Computed values

Ag3Bi3TiS8 in R-3m by r2SCAN meta-GGA → band-gap shift per unit pressure -53.0 meV/GPa, theoretical V(dE_g/dV) 3.13 eV, theoretical rate of change of the minimum vertical gap with the natural logarithm of volume 3.12 eV, bulk modulus 59.0 GPa
Ba6N2Te3 in R-3c by r²SCAN+rVV10 → band-gap shift per unit pressure -47.4 meV/GPa, theoretical V(dE_g/dV) 1.71 eV, theoretical rate of change of the minimum vertical gap with the natural logarithm of volume 0.91 eV, bulk modulus 36.1 GPa
AgSnSbTe3 in P21/m by r²SCAN+rVV10 → band-gap shift per unit pressure -19.6 meV/GPa, theoretical V(dE_g/dV) 0.57 eV, theoretical rate of change of the minimum vertical gap with the natural logarithm of volume 3.96 eV, bulk modulus 28.9 GPa
lanthanum rhodium oxide LaRh2O6 in P-31m by r2SCAN meta-GGA → band-gap shift per unit pressure -0.8 meV/GPa, theoretical V(dE_g/dV) 0.11 eV, theoretical rate of change of the minimum vertical gap with the natural logarithm of volume -0.13 eV, normalized volume derivative of the magnetic moment, (V/M)(dM/dV) 0.31, bulk modulus 144 GPa
C5H8N2O3 in P21 by r²SCAN+rVV10 → band-gap shift per unit pressure -105 meV/GPa, theoretical V(dE_g/dV) 1.95 eV, theoretical rate of change of the minimum vertical gap with the natural logarithm of volume 1.96 eV, bulk modulus 18.5 GPa
V2SiO4 in Fd-3m by r²SCAN+U → band-gap shift per unit pressure -10.9 meV/GPa, theoretical V(dE_g/dV) 2.23 eV, theoretical rate of change of the minimum vertical gap with the natural logarithm of volume 2.23 eV, normalized volume derivative of the magnetic moment, (V/M)(dM/dV) 0.28, bulk modulus 204 GPa
Rb3ZnBr5 in Pnma by r²SCAN+rVV10 → band-gap shift per unit pressure 67.0 meV/GPa, theoretical V(dE_g/dV) -1.06 eV, theoretical rate of change of the minimum vertical gap with the natural logarithm of volume -1.06 eV, bulk modulus 15.7 GPa
CuCd(SeO3)2 in P21/c by r2SCAN meta-GGA → band-gap shift per unit pressure -6.4 meV/GPa, theoretical V(dE_g/dV) 0.25 eV, theoretical rate of change of the minimum vertical gap with the natural logarithm of volume 0.23 eV, normalized volume derivative of the magnetic moment, (V/M)(dM/dV) 0.05, bulk modulus 38.6 GPa
gadolinium tin sulfide Gd2SnS5 in Pbam by r2SCAN meta-GGA → band-gap shift per unit pressure 5.1 meV/GPa, theoretical V(dE_g/dV) -0.41 eV, theoretical rate of change of the minimum vertical gap with the natural logarithm of volume -0.78 eV, normalized volume derivative of the magnetic moment, (V/M)(dM/dV) 0.01, bulk modulus 80.8 GPa
Ba2TeSe5 in Cm by r²SCAN+rVV10 → band-gap shift per unit pressure -48.0 meV/GPa, theoretical V(dE_g/dV) 1.56 eV, theoretical rate of change of the minimum vertical gap with the natural logarithm of volume 0.39 eV, bulk modulus 32.4 GPa
silver zinc bromide Ag2ZnBr4 in I-42m by r²SCAN+rVV10 → band-gap shift per unit pressure -120 meV/GPa, theoretical V(dE_g/dV) 1.77 eV, theoretical rate of change of the minimum vertical gap with the natural logarithm of volume 1.77 eV, bulk modulus 14.8 GPa
barium gadolinium gold selenide BaGdAuSe3 in Cmcm by r²SCAN+rVV10 → band-gap shift per unit pressure -22.0 meV/GPa, theoretical V(dE_g/dV) 1.15 eV, theoretical rate of change of the minimum vertical gap with the natural logarithm of volume -1.03 eV, normalized volume derivative of the magnetic moment, (V/M)(dM/dV) 0.01, bulk modulus 52.4 GPa